First-principles data

r²SCAN with spin–orbit coupling gives electrons in MgCuP [Pnma, orthorhombic] (remark: The undoped crystal's own electrons and holes change the coefficient by 10 μV/K or more up to 10¹⁸ per cm³ at 300 K, up to 10¹⁹ at 600 K and up to 10²⁰ at 900 K, and the second set's often at heavier doping and lower temperature too. Those values hang on the gap, and on giving electrons and holes the same relaxation time. r2SCAN usually makes a gap too narrow. HSE06 gives these bands a gap of 0.50 eV) a maximum power factor divided by relaxation time at 300 K of 5.0 ×10¹⁰ W/(m K² s), a maximum power factor divided by relaxation time at 600 K of 14 ×10¹⁰ W/(m K² s) and a maximum power factor divided by relaxation time at 900 K of 37 ×10¹⁰ W/(m K² s). HSE06 with spin–orbit coupling gives holes in potassium triselenide (K2Se3) [Cmc21, orthorhombic] a maximum power factor divided by relaxation time at 300 K of 10 ×10¹⁰ W/(m K² s), a maximum power factor divided by relaxation time at 600 K of 15 ×10¹⁰ W/(m K² s) and a maximum power factor divided by relaxation time at 900 K of 17 ×10¹⁰ W/(m K² s). HSE06 with spin–orbit coupling predicts that electrons in sodium triniobate (NaNb3O8) [Ibam, orthorhombic] has a maximum power factor divided by relaxation time at 300 K of 8.5 ×10¹⁰ W/(m K² s), a maximum power factor divided by relaxation time at 600 K of 19 ×10¹⁰ W/(m K² s) and a maximum power factor divided by relaxation time at 900 K of 27 ×10¹⁰ W/(m K² s). HSE06 with spin–orbit coupling predicts that electrons in β-BaCu4S3 has a maximum power factor divided by relaxation time at 300 K of 2.6 ×10¹⁰ W/(m K² s), a maximum power factor divided by relaxation time at 600 K of 7.0 ×10¹⁰ W/(m K² s) and a maximum power factor divided by relaxation time at 900 K of 12 ×10¹⁰ W/(m K² s). r²SCAN with spin–orbit coupling gives holes in strontium uranate (SrUO4) [R-3m, rhombohedral] a maximum power factor divided by relaxation time at 300 K of 28 ×10¹⁰ W/(m K² s), a maximum power factor divided by relaxation time at 600 K of 40 ×10¹⁰ W/(m K² s) and a maximum power factor divided by relaxation time at 900 K of 44 ×10¹⁰ W/(m K² s). HSE06 with spin–orbit coupling gives electrons in Ca3SeS2 [P-3m1] a maximum power factor divided by relaxation time at 300 K of 11 ×10¹⁰ W/(m K² s), a maximum power factor divided by relaxation time at 600 K of 29 ×10¹⁰ W/(m K² s) and a maximum power factor divided by relaxation time at 900 K of 53 ×10¹⁰ W/(m K² s). HSE06 with spin–orbit coupling gives holes in Cs2SiAs2 [Ibam, orthorhombic] a maximum power factor divided by relaxation time at 300 K of 4.2 ×10¹⁰ W/(m K² s), a maximum power factor divided by relaxation time at 600 K of 12 ×10¹⁰ W/(m K² s) and a maximum power factor divided by relaxation time at 900 K of 19 ×10¹⁰ W/(m K² s). HSE06 with spin–orbit coupling predicts that electrons in BaGa2Sb2O7 [R32, rhombohedral] has a maximum power factor divided by relaxation time at 300 K of 14 ×10¹⁰ W/(m K² s), a maximum power factor divided by relaxation time at 600 K of 27 ×10¹⁰ W/(m K² s) and a maximum power factor divided by relaxation time at 900 K of 36 ×10¹⁰ W/(m K² s).